Formula & Symmetry & Method & Remark & Result \\
\hline
Pb$_{6}$Zr$_{15}$N$_{10}$ (lead zirconium nitride) & P$\bar{3}$m1, #164 & r2SCAN & - & volume of the unit cell 510.6 Å³; number of atoms in the cell 31; volume per atom 16.47 Å³ \\
NiZnGe & P4/nmm & SG4 & - & volume of the unit cell 83.06 Å³; number of formula units Z 2 \\
rock-salt PbTe & Fm-3m & WC & - & unit cell volume (Z = 4) 266.0 Å³ \\
wurtzite boron monophosphide & P6$_{3}$mc, #186 & PET-OMat-S (machine-learned potential) & - & unit-cell volume (4 atoms) 47.09 Å³ \\
ordered AlP$_{0.5}$As$_{0.5}$ & R3m, #160 & MS2 & - & volume of the conventional unit cell (hexagonal axes, 12 atoms) 259.4 Å³; volume per atom 21.62 Å³ \\
CaCrF$_{6}$ (calcium chromium fluoride) & R$\bar{3}$, #148 & HSE06 & - & cell volume V (hexagonal axes, Z = 3) 392.4 Å³ \\
half-Heusler LiAuSb & - & PET-OMAD-S (machine-learned potential) & - & unit cell volume (12 atoms) 253.0 Å³ \\
ordered Sn$_{0.5}$Ge$_{0.25}$Si$_{0.25}$ & R3m, #160 & PET-OMat-S (machine-learned potential) & - & cell volume (hexagonal axes, 12 atoms) 348.1 Å³; volume per atom 29.01 Å³ \\
Cd$_{2}$HfZrO$_{6}$ (cadmium hafnium zirconium oxide) & I4/m, #87 & PBE & - & cell volume V 264.0 Å³; number of formula units Z 2; volume per atom 13.20 Å³ \\
CdBeTiSe$_{4}$ (cadmium beryllium titanium selenide) & I$\bar{4}$, #82 & PET-MAD-S 1.6 (machine-learned potential) & - & unit cell volume (14 atoms) 356.0 Å³; volume per atom 25.43 Å³ \\
La$_{2}$NiAl$_{4}$Ge$_{2}$ (lanthanum nickel aluminum germanide) & I4/mmm, #139 & PET-OMat-S (machine-learned potential) & - & cell volume V 368.0 Å³; number of atoms in the cell 18 \\
In4GaAlP6 & Pm & PET-MAD-S 1.6 (machine-learned potential) & - & volume of the unit cell 286.0 Å³; number of formula units Z 1 \\
Zn$_{4}$InGaO$_{7}$ (zinc indium gallium oxide) & P6$_{3}$/mmc, #194 & PBEsol & - & cell volume V 305.7 Å³; number of formula units Z 2 \\
B1 erbium monosulfide & - & PBE & not the ground state & unit-cell volume 172.7 Å³; number of atoms in the cell 8 \\
BiBr$_{2}$F$_{2}$Na & P4mm & PBE & - & unit cell volume (6 atoms) 121.1 Å³ \\
W-Cr-Al compound W$_{2}$CrAl & Immm, #71 & r2SCAN & - & unit cell volume (8 atoms) 117.6 Å³ \\